DFT results

Task: estimate the r2SCAN+rVV10 with HSE06 band edges result for the indium arsenide (100)/cubic cadmium selenide (100) heterointerface, fit 3.
Answer: valence-band offset (InAs minus CdSe) 0.54 eV

Task: estimate the r²SCAN result for the (10-10) Mn5Si3-type pentavanadium trisilicide surface (Si termination above V).
Answer: surface energy γ 2.52 J/m²

Q: What does r2SCAN+rVV10 give for C10H8CdClN3O2 (space group P-1, triclinic)?
A: The shear modulus is 4.0 GPa, the Young's modulus is 10.8 GPa, the negative ratio of transverse to axial strain is 0.34, the ρ_calc is 2.13 g/cm³, the bulk modulus (K) is 10.5 GPa and the elastic anisotropy index Aᵁ is 6.7.

Task: estimate the r²SCAN result for Sr substituting for Gd in RbGdTe4 (space group P4/nbm) (1 in 4).
Answer: substitutional energy 0.47 eV

Task: estimate the HSE06 result for Nb2BaFr2O7 (space group C2/m, monoclinic).
Answer: calculated band-gap energy 3.49 eV

Task: estimate the GGA-PBEsol result for Ir9FeCr2 (space group P-3m1, trigonal) (remark: doubtful: two programs disagree under PBEsol).
Answer: net magnetic moment μ 0.38 μB/atom

Task: estimate the r²SCAN result for SrTa2S6 (space group P-31m).
Answer: ε(0) 52.6

Task: estimate the r2SCAN+rVV10 result for amorphous Si81B19 oxynitride with 55% N (remark: a learned potential made the glass).
Answer: volumetric mass density 2.628 g/cm³, Young's modulus 158.388 GPa, average cation coordination 3.797, avg. bond length 1.657 Å and E_form -1.760 eV atom⁻¹

Task: estimate the r2SCAN+rVV10 result for Cs6H4S (space group Cmcm, orthorhombic).
Answer: ⟨V_Bader⟩(Cs) 41.7 Å^3, ⟨V_Bader⟩(H) 19.4 Å^3 and ⟨V_Bader⟩(S) 41.8 Å^3

Q: What does r2SCAN+rVV10 give for IrBi3 (space group Im-3)?
A: The cell volume per atom is 28.4 Å³ per atom.

Task: estimate the r²SCAN result for Pt2Ni3Ti3 (space group Pmmm, orthorhombic).
Answer: C11 311 GPa, C12 177 GPa, C13 158 GPa, C22 275 GPa, C23 154 GPa and C33 273 GPa

Task: estimate the HSE06 result for In substituting for Ti in ZrTi2Te6 (space group P-31m) (1 in 6).
Answer: density of states N(E) averaged over approximately E_F ± 0.4 eV 0.213 states/eV per atom

Q: What does r2SCAN+rVV10 give for Y2LaSb3 (space group P-3m1, trigonal)?
A: The ratio of absorption cross-section to particle volume for a small sphere suspended in water at wavelengths of 400 to 700 nm is 12 μm²/μm³ and the ratio of absorption cross-section to particle volume for a small sphere suspended in water at wavelengths of 700 to 1350 nm is 4.8 μm²/μm³.

Task: estimate the r2SCAN+U result for MnFe3P4O16 (space group Pm, monoclinic).
Answer: electron effective mass m_e* along the b direction 0.99 m0 and electron effective mass along [100] 8.3 m0

Q: What does r²SCAN give for In4RhMg (space group Pmma, orthorhombic)?
A: The imaginary part of the dielectric constant due to interband transitions at 0.5 eV is 45, the imaginary part of the dielectric constant due to interband transitions at 0.75 eV is 32, the imaginary part of the dielectric constant due to interband transitions at 1 eV is 45, the imaginary part of the dielectric constant due to interband transitions at 1.25 eV is 43, the imaginary part of the dielectric constant due to interband transitions at 1.5 eV is 44 and the imaginary part of the dielectric constant due to interband transitions at 2 eV is 32.

Task: estimate the r²SCAN result for CsScMo2O8 (cesium scandium molybdate) (space group P-3m1, trigonal).
Answer: Cs phonon band center 55 cm^-1, Sc phonon band center 278 cm^-1, Mo phonon band center 302 cm^-1 and O phonon band center 416 cm^-1

Task: estimate the r²SCAN result for InLi4F7 (space group F-43m, cubic).
Answer: E_hull 18 meV per atom, E_coh per atom 4.28 eV atom⁻¹ and ρ_calc 3.01 g/cm³

Q: What does r2SCAN+rVV10 shifted to the HSE06 gap give for ZrAgTlCl6 (space group P-31c, trigonal)?
A: The RI (long-wavelength limit) is 1.90, the optical permittivity ε_opt is 3.62, the index of refraction n for 589 nm light is 1.96, the long-wavelength refractive-index anisotropy is 0.023, the double refraction for 589 nm light is 0.029 and the Abbe value is 19.

Task: estimate the r²SCAN result for AuGeP (space group C2, monoclinic).
Answer: vibrational free energy at 50 K 39 meV per atom, vibrational free energy at 100 K 35 meV per atom, vibrational free energy at 200 K 18 meV per atom, vibrational free energy at 298 K -9 meV per atom, vibrational free energy at 600 K -134 meV per atom and vibrational free energy at 1000 K -357 meV per atom

Q: What does r²SCAN give for WGdGe (space group P4/nmm, tetragonal)?
A: The calculated band-gap energy is 0.00 eV.

Q: What does r²SCAN give for SrAu5In2 (space group Immm)?
A: The imaginary part of the dielectric constant due to interband transitions at 0.5 eV is 93, the imaginary part of the dielectric constant due to interband transitions at 0.75 eV is 61, the imaginary part of the dielectric constant due to interband transitions at 1 eV is 35, the imaginary part of the dielectric constant due to interband transitions at 1.25 eV is 29, the imaginary part of the dielectric constant due to interband transitions at 1.5 eV is 23 and the imaginary part of the dielectric constant due to interband transitions at 2 eV is 17.

Task: estimate the r²SCAN result for CaGeIn4O8 (space group R3m, rhombohedral).
Answer: cell volume per atom 13.9 Å³ per atom

Task: estimate the r²SCAN result for Zn2AgY (space group Fm-3m, cubic).
Answer: unscreened free-carrier plasma energy ħω_p 4.84 eV, energy of the lowest-lying plasmon 12.46 eV, LSPR quality factor −ε′/ε″ (λ = 633 nm) 0.48, opaque-surface solar absorptance α_sol 43 %, luminous transmittance of a 10 nm thick film 39 % and average interband ε₂ between 800 and 2500 nm 26

Q: What does r2SCAN+rVV10 give for Ag2BaSiSe2S2 (space group C2, monoclinic)?
A: The C44 is 22.8 GPa, the C55 is 13.2 GPa, the C66 is 22.3 GPa, the C15 is 1.5 GPa, the C25 is -5.3 GPa and the C35 is -1.7 GPa.